Computed values

crystal	symmetry	theory	result
Co3VSe2S2	Cmm2, orthorhombic	DFT (r2SCAN)	cobalt 3d occupation number per atom 7.7; centre of gravity of the occupied Co 3d states with respect to the top of the valence band -2.09 eV; vanadium 3d occupation number per atom 4.0; centre of gravity of the occupied V 3d states with respect to the top of the valence band -2.44 eV; selenium 4p occupation number per atom 4.6; centre of gravity of the occupied Se 4p states with respect to the top of the valence band -3.54 eV
BaNb2O6	P-31m	DFT (r2SCAN)	dE_g/dP 5.2 meV/GPa; theoretical band gap volume deformation potential -0.41 eV; theoretical slope of the minimum direct gap vs. ln(V/V_0) -0.38 eV; K 80.3 GPa
La14Cr14O39	C2, monoclinic	r2SCAN+U	ΔH_f -3.1 eV/atom
ordered Mg0.25Cd0.75O	I4/mmm, tetragonal	MACE-MPA-0 (machine-learned potential)	V/N 13 Å3/atom